We ran DFT-PBEsol on BiLaS (#129) (-0.8% (001) biaxial strain) (remark: doubtful: the k-mesh, or the interpolation on it, may be too coarse) and found that its N(E) within ~0.2 eV of E$_{F}$ is 0.115 states/eV per atom.
When SnNi$_{5}$ (#65) is calculated with DFT-r2SCAN (remark: without LO-TO splitting), the highest optical phonon frequency at Γ is 261 cm-1.
When the S$_\text{O}$–Vac$_\text{O}$ complex in monoclinic HfO$_{2}$ is calculated with DFT-HSE06 (remark: S_O–v_O(+6) is lower with its parts further apart; S_O–v_O(+6) has rearranged away from the named sites; S_O–v_O(+6) may not be converged; the host may rearrange around S_O–v_O(+6); a level of S_O–v_O may be missing), the pairing energy for S$_\text{O}^{••••}$ + Vac$_\text{O}^{••}$ → (S$_\text{O}$-Vac$_\text{O}$)$^{••••••}$ (isolated defects minus complex) is -1.06 eV.
We ran DFT-r2SCAN on Pd$_{2}$Rh$_{2}$Nb (#63) and found that its reflectivity (450 nm) is 66 %, its reflectivity (550 nm) is 63 %, its reflectivity (633 nm) is 62 % and its reflectivity (650 nm) is 62 %.
We ran DFT-r2SCAN on CoFe$_{3}$ (#129) and found that its electric field gradient V$_{zz}$ at Co is -0.26 ×10²¹ V/m², its electric field gradient asymmetry η at the cobalt nucleus is 0.00, its Co NQCC (absolute value) is 2.68 MHz and its highest-frequency Co NQR line is 0.575 MHz.
We ran r2SCAN+U+rVV10 on CoPbTlCl$_{5}$ (#15) and found that its maximum local spin magnetic moment μ$_{spin}$ within a sphere is 2.59 μB.
We ran r2SCAN+SOC on RuTi$_{2}$Ge$_{2}$ (#127) and found that its N(E) within ~0.2 eV of E$_{F}$ is 0.527 states/eV per atom.
When GaY$_{8}$Ge$_{5}$ (#82) is calculated with DFT-r2SCAN, the atomic volume is 24.8 Å^3/atom.
We ran DFT-HSE06 on AlBa$_{2}$Se$_{3}$ (#12) and found that its computed minimum direct energy gap is 2.14 eV and its computed band gap including spin-orbit coupling is 2.01 eV.
When AlGa$_{2}$In$_{2}$Sb$_{5}$ (#119) is calculated with PET-OMat-S (machine-learned potential) (remark: without LO-TO splitting), the highest optical phonon frequency at Γ is 304 cm-1.
When Os2HfSn (Fm-3m) is calculated with r2SCAN+rVV10, the formation energy from the elements is -0.34 eV per atom.
We ran DFT (LDA) on AlGaTe3 (Cc) (+2% biaxial strain in the (100) plane, other dimensions held) and found that its E$_{strained}$ − E$_{unstrained}$ is 4.948 meV atom⁻¹ and its average in-plane stress (tensile positive) is 1.318 GPa.
When C13H14O3S (P-1) is calculated with r2SCAN+rVV10, the CBM effective mass is 3.40 m0.
When C$_{7}$H$_{8}$N$_{2}$O$_{3}$S (#2) is calculated with r2SCAN+rVV10, the C$_{24}$ is -6.3 GPa, the C$_{25}$ is 0.6 GPa, the C$_{26}$ is -19.1 GPa, the C$_{34}$ is -3.8 GPa, the C$_{35}$ is -6.4 GPa and the C$_{36}$ is -2.9 GPa.
We ran DFT-r2SCAN on CoScGe (#62) and found that its volumetric mass density is 6.34 g/cm^3, its energy relative to the most stable decomposition products is -41 meV atom⁻¹, its E$_{coh}$ is 4.90 eV per atom and its total density of states (TDOS) at E$_{F}$ is 0.29 per eV per atom.
We ran r2SCAN+rVV10 on GaInTeSe (#187) and found that its modulus of elasticity in shear is 16 GPa and its Young's modulus of elasticity is 40 GPa.